DFT results

Hf$_{7}$B$_{6}$C$_{3}$ (Cmmm, no. 65) by r2SCAN => E$_{hull}$ 41 meV per atom, cohesive energy per atom 7.53 eV per atom, DOS(E$_{F}$) 0.19 per eV per atom, bare electronic specific heat coefficient γ 7.2 mJ/(mol K²), calculated density 11.98 g/cm3, ΔH$_{f}$ (incl. SOC) -0.994 eV per atom
Ni$_{12}$CoCr$_{3}$ (P4/mmm, no. 123) by r2SCAN => E$_{hull}$ 32 meV per atom, cohesive energy per atom 4.41 eV per atom, DOS(E$_{F}$) 1.29 per eV per atom, bare electronic specific heat coefficient γ 48.6 mJ/(mol K²), calculated density 8.73 g/cm3
AuPd$_{8}$Te$_{2}$ (C2/m, no. 12) by r2SCAN => E$_{hull}$ 9 meV per atom, cohesive energy per atom 3.92 eV per atom, DOS(E$_{F}$) 0.47 per eV per atom, bare electronic specific heat coefficient γ 12.1 mJ/(mol K²), calculated density 11.65 g/cm3, ΔH$_{f}$ (incl. SOC) -0.212 eV per atom
InCoSc$_{2}$ (P4/mmm, no. 123) by r2SCAN => E$_{hull}$ 0.0 meV per atom, cohesive energy per atom 4.26 eV per atom, DOS(E$_{F}$) 0.44 per eV per atom, bare electronic specific heat coefficient γ 4.12 mJ/(mol K²), calculated density 5.73 g/cm3